DFT results

crystal & space group & case & method & surface formation energy [J/m²] \\
\hline
orthorhombic BiSc3Te2 & Immm, No. 71 & (103) facet & DFT-r2SCAN & 0.38 \\
hexagonal Au2Ga2Sn & P63/mmc, No. 194 & (0001) facet, terminated by Ga over Au & DFT-r2SCAN & 0.82 \\
Ni2Zn3Si & Fd-3m & (100) surface, no spin & DFT-r2SCAN & 1.49 \\
double perovskite Sr2VMoO6 & - & (100) facet & DFT-r2SCAN & 1.33 \\
SrZnPF & P4/nmm & (101) surface, ending in Sr over ZnF & DFT-r2SCAN & 0.77 \\
tetragonal La2ZnBi4 & P-4m2, No. 115 & (112) facet & DFT-r2SCAN & 0.64 \\
orthorhombic Ba2CdAs2 & Cmc21, No. 36 & (150) facet & DFT-r2SCAN & 0.61 \\
orthorhombic LaErSc2O6 & Pmc21, No. 26 & (211) facet & DFT-r2SCAN & 1.32 \\
Ba4InIr3O12 & C2/m & (001) surface, ending in half a plane of In over O & DFT-r2SCAN & 1.09 \\
tetragonal Cs3Au2Br & P4/mmm, No. 123 & (110) facet, 8.9-Å-thick slab & PET-OMAD-S+D3(BJ) (machine-learned potential) & 0.37 \\
zincblende CdSe & F-43m, No. 216 & (211) facet & r²SCAN+rVV10 & 0.61 \\
V5Ge3 & I4/mcm & (411) surface & DFT-r2SCAN & 2.01 \\